Cu3Co2Ti3 (P-62m, hexagonal)
functional: DFT (PBEsol)
elastic constant C33: 224.2 GPa
elastic constant C44: 68.16 GPa
VRH Poisson's ratio: 0.314
isotropic aggregate VP: 5.946 km/s
transverse elastic wave velocity in the polycrystal: 3.096 km/s
ΘD (elastic): 438.9 K